Computed values

Ba3GaSn2O9 (space group No. 164) by r²SCAN -> mean Bader basin volume V_Bader of Ba 21.3 Å^3, mean Bader basin volume V_Bader of Ga 7.0 Å^3, mean Bader basin volume V_Bader of Sn 9.5 Å^3, mean Bader basin volume V_Bader of O 12.9 Å^3
C14H13Ag2NO5P2 (space group P-1) by r2SCAN+rVV10 -> mean Bader basin volume V_Bader of Ag 19.0 Å^3, mean Bader basin volume V_Bader of C 11.7 Å^3, mean Bader basin volume V_Bader of P 3.5 Å^3, mean Bader basin volume V_Bader of O 15.7 Å^3, mean Bader basin volume V_Bader of N 19.5 Å^3, mean Bader basin volume V_Bader of H 6.2 Å^3
Mg2SnN (space group No. 166) by r²SCAN -> mean Bader basin volume V_Bader of Mg 5.7 Å^3, mean Bader basin volume V_Bader of Sn 35.0 Å^3, mean Bader basin volume V_Bader of N 20.9 Å^3
Ba3Rh2Zn4 (space group No. 12) by r²SCAN -> mean Bader basin volume V_Bader of Ba 28.3 Å^3, mean Bader basin volume V_Bader of Rh 29.7 Å^3, mean Bader basin volume V_Bader of Zn 23.3 Å^3
Cs2KInAs2 (space group Ibam) by r2SCAN+rVV10 -> mean Bader basin volume V_Bader of Cs 42.1 Å^3, mean Bader basin volume V_Bader of K 21.4 Å^3, mean Bader basin volume V_Bader of In 22.4 Å^3, mean Bader basin volume V_Bader of As 43.2 Å^3
RuIrF6 (space group R-3) by r²SCAN -> mean Bader basin volume V_Bader of Ru 12.1 Å^3, mean Bader basin volume V_Bader of Ir 13.6 Å^3, mean Bader basin volume V_Bader of F 12.0 Å^3
KBiCuCl5 (space group No. 15) by r2SCAN+rVV10 -> mean Bader basin volume V_Bader of K 22.3 Å^3, mean Bader basin volume V_Bader of Bi 20.7 Å^3, mean Bader basin volume V_Bader of Cu 15.0 Å^3, mean Bader basin volume V_Bader of Cl 33.1 Å^3
FePaGe2O8 (space group No. 119) by r2SCAN+U -> mean Bader basin volume V_Bader of Fe 8.1 Å^3, mean Bader basin volume V_Bader of Pa 14.3 Å^3, mean Bader basin volume V_Bader of Ge 8.0 Å^3, mean Bader basin volume V_Bader of O 13.5 Å^3
SrLaZnGa (space group F-43m) by r²SCAN -> mean Bader basin volume V_Bader of Sr 20.0 Å^3, mean Bader basin volume V_Bader of La 26.8 Å^3, mean Bader basin volume V_Bader of Zn 29.6 Å^3, mean Bader basin volume V_Bader of Ga 34.9 Å^3
Sn4Sb2AsSe (space group No. 42) by r2SCAN+rVV10 -> mean Bader basin volume V_Bader of Sn 24.4 Å^3, mean Bader basin volume V_Bader of Sb 30.8 Å^3, mean Bader basin volume V_Bader of As 27.9 Å^3, mean Bader basin volume V_Bader of Se 30.1 Å^3
Ba12InC18H4 (space group C2/m) by r2SCAN+rVV10 -> mean Bader basin volume V_Bader of Ba 27.6 Å^3, mean Bader basin volume V_Bader of In 66.4 Å^3, mean Bader basin volume V_Bader of C 15.9 Å^3, mean Bader basin volume V_Bader of H 14.8 Å^3
Ac2PH2Cl (space group No. 164) by r²SCAN -> mean Bader basin volume V_Bader of Ac 24.5 Å^3, mean Bader basin volume V_Bader of P 31.4 Å^3, mean Bader basin volume V_Bader of H 10.1 Å^3, mean Bader basin volume V_Bader of Cl 27.7 Å^3
MnPd12Ag3 (space group No. 123) by r²SCAN -> mean Bader basin volume V_Bader of Mn 10.7 Å^3, mean Bader basin volume V_Bader of Pd 15.8 Å^3, mean Bader basin volume V_Bader of Ag 14.9 Å^3
RbAuCl2 (space group No. 166) by r2SCAN+rVV10 -> mean Bader basin volume V_Bader of Rb 28.4 Å^3, mean Bader basin volume V_Bader of Au 37.1 Å^3, mean Bader basin volume V_Bader of Cl 33.7 Å^3
NiSnS (space group No. 29) by r²SCAN -> mean Bader basin volume V_Bader of Ni 12.5 Å^3, mean Bader basin volume V_Bader of Sn 19.5 Å^3, mean Bader basin volume V_Bader of S 19.0 Å^3
WPtAu (space group No. 129) by r²SCAN -> mean Bader basin volume V_Bader of W 14.6 Å^3, mean Bader basin volume V_Bader of Pt 16.8 Å^3, mean Bader basin volume V_Bader of Au 17.2 Å^3
HfZr4O (space group No. 15) by r²SCAN -> mean Bader basin volume V_Bader of Hf 26.4 Å^3, mean Bader basin volume V_Bader of Zr 20.4 Å^3, mean Bader basin volume V_Bader of O 10.2 Å^3
Heusler Co2TiGe by r²SCAN -> mean Bader basin volume V_Bader of Co 12.5 Å^3, mean Bader basin volume V_Bader of Ti 9.1 Å^3, mean Bader basin volume V_Bader of Ge 14.7 Å^3
Sr2Cu4ZnGe3 (space group P-4m2) by r²SCAN -> mean Bader basin volume V_Bader of Sr 17.9 Å^3, mean Bader basin volume V_Bader of Cu 16.4 Å^3, mean Bader basin volume V_Bader of Zn 16.6 Å^3, mean Bader basin volume V_Bader of Ge 21.7 Å^3
KDyVCl6 (space group No. 163) by r2SCAN+U+rVV10 -> mean Bader basin volume V_Bader of K 21.5 Å^3, mean Bader basin volume V_Bader of Dy 15.1 Å^3, mean Bader basin volume V_Bader of V 11.4 Å^3, mean Bader basin volume V_Bader of Cl 33.6 Å^3
AgBi2TeO8 (space group C2/m) by r²SCAN -> mean Bader basin volume V_Bader of Ag 15.5 Å^3, mean Bader basin volume V_Bader of Bi 16.0 Å^3, mean Bader basin volume V_Bader of Te 8.9 Å^3, mean Bader basin volume V_Bader of O 13.8 Å^3
Ca3Zr3WN8 (space group No. 166) by r²SCAN -> mean Bader basin volume V_Bader of Ca 11.9 Å^3, mean Bader basin volume V_Bader of Zr 10.9 Å^3, mean Bader basin volume V_Bader of W 9.8 Å^3, mean Bader basin volume V_Bader of N 15.6 Å^3
PrIr3B2 (space group No. 191) by r²SCAN -> mean Bader basin volume V_Bader of Pr 16.9 Å^3, mean Bader basin volume V_Bader of Ir 17.2 Å^3, mean Bader basin volume V_Bader of B 7.1 Å^3
ScRh2Ge (space group P4/mmm) by r²SCAN -> mean Bader basin volume V_Bader of Sc 9.3 Å^3, mean Bader basin volume V_Bader of Rh 17.8 Å^3, mean Bader basin volume V_Bader of Ge 15.0 Å^3
C18H8Ag3N3O3 (space group No. 15) by r2SCAN+rVV10 -> mean Bader basin volume V_Bader of Ag 20.2 Å^3, mean Bader basin volume V_Bader of C 11.3 Å^3, mean Bader basin volume V_Bader of O 15.7 Å^3, mean Bader basin volume V_Bader of N 15.2 Å^3, mean Bader basin volume V_Bader of H 6.3 Å^3
Cs2NaLuBi2 (space group No. 72) by r2SCAN+rVV10 -> mean Bader basin volume V_Bader of Cs 44.3 Å^3, mean Bader basin volume V_Bader of Na 11.4 Å^3, mean Bader basin volume V_Bader of Lu 20.3 Å^3, mean Bader basin volume V_Bader of Bi 64.5 Å^3
Co2ZnAl (space group No. 123) by r²SCAN -> mean Bader basin volume V_Bader of Co 14.9 Å^3, mean Bader basin volume V_Bader of Zn 11.2 Å^3, mean Bader basin volume V_Bader of Al 5.1 Å^3
Y2Cu2Au (space group No. 127) by r²SCAN -> mean Bader basin volume V_Bader of Y 15.6 Å^3, mean Bader basin volume V_Bader of Cu 19.4 Å^3, mean Bader basin volume V_Bader of Au 29.3 Å^3
Fe2NiPt5 (space group Pbam) by r²SCAN -> mean Bader basin volume V_Bader of Fe 9.6 Å^3, mean Bader basin volume V_Bader of Ni 10.4 Å^3, mean Bader basin volume V_Bader of Pt 16.7 Å^3
FrLiCm2O4 (space group No. 63) by r²SCAN -> mean Bader basin volume V_Bader of Fr 33.2 Å^3, mean Bader basin volume V_Bader of Li 2.9 Å^3, average QTAIM atomic volume of Cm 18.3 Å^3, mean Bader basin volume V_Bader of O 15.3 Å^3
SrPbGeO4 (space group No. 19) by r²SCAN -> mean Bader basin volume V_Bader of Sr 16.5 Å^3, mean Bader basin volume V_Bader of Pb 24.0 Å^3, mean Bader basin volume V_Bader of Ge 7.8 Å^3, mean Bader basin volume V_Bader of O 15.3 Å^3
Sr2TaVO6 (space group No. 87) by r2SCAN+U -> mean Bader basin volume V_Bader of Sr 15.7 Å^3, mean Bader basin volume V_Bader of Ta 8.8 Å^3, mean Bader basin volume V_Bader of V 7.7 Å^3, mean Bader basin volume V_Bader of O 12.8 Å^3